Computed values

NaTlS<sub>2</sub> (C2/m) by r²SCAN-L => unit cell volume 176.8 Å³, number of formula units Z 2
BaMgTe<sub>2</sub> (Cmcm) by HSE06 => conventional cell volume 588.0 Å³, number of atoms in the cell 16
Ba<sub>3</sub>Ga<sub>2</sub>Si<sub>4</sub> (C2/m) by r²SCAN => unit-cell volume (18 atoms) 469.4 Å³, volume per atom 26.08 Å³
Li2GaVO4 (C2/m) by PET-OMat-S (machine-learned potential) => conventional cell volume (16 atoms) 149.8 Å³
BaZnCu (P-6m2) by vdW-DF2 => cell volume V (3 atoms) 88.85 Å³, volume per atom 29.62 Å³
Zn2HgS2Se (P3m1) by TPSS => unit cell volume (6 atoms) 138.4 Å³, volume per atom 23.07 Å³
Co<sub>4</sub>GeB (Pnma) by r²SCAN => unit cell volume (24 atoms) 246.5 Å³
Sr<sub>2</sub>Zn<sub>2</sub>In<sub>2</sub>GaSn<sub>3</sub> (C2) by rev-vdW-DF2 => cell volume V (20 atoms) 543.4 Å³
Zr2MoRu5B2 (P4/mbm) by r²SCAN => volume of the conventional unit cell 272.0 Å³, number of atoms in the cell 20
Mn<sub>2</sub>FeRh<sub>4</sub>Sb (Pmmn) by r²SCAN => unit-cell volume 234.2 Å³, number of atoms in the cell 16
Na<sub>2</sub>B<sub>2</sub>Se<sub>7</sub> (C2/c) by r²SCAN => cell volume 1057 Å³, number of atoms in the cell 44
ZrNb<sub>3</sub> (Cmmm) by PET-OMat-S (machine-learned potential) => unit cell volume (8 atoms) 154.8 Å³, volume per atom 19.35 Å³
Tm4NiIn (F-43m) by r²SCAN => unit cell volume (Z = 16) 2349 Å³, volume per atom 24.47 Å³
Zn<sub>4</sub>SSe<sub>2</sub>Te (I-4) by PET-OMAD-S (machine-learned potential) => unit-cell volume 365.4 Å³, number of formula units Z 2
NiGeSe (F-43m) by PBEsol => volume of the unit cell (Z = 4) 198.7 Å³, volume per atom 16.56 Å³
Ni<sub>2</sub>Co<sub>4</sub>PdPt (Pm) by PBEsol => unit cell volume 94.13 Å³, number of formula units Z 1